DFT results

Compound  Symmetry  Case  Functional  Surface ionisation energy by G0W0 [eV]  Surface electron affinity by G0W0 at the most stable face [eV]
InO(NO3)  Aem2, no. 39  (100) slab  band alignment in G0W0 (on r2SCAN's bands)  10.71  6.25
(001)-oriented BiVWO7 surface  P-1, no. 2  -  band alignment in G0W0 (on r2SCAN's bands)  10.17  6.90
(110)-oriented ordered Mg0.25Zn0.75Se surface  I-42m, no. 121  -  band alignment in G0W0 (on r2SCAN's bands)  7.14  3.95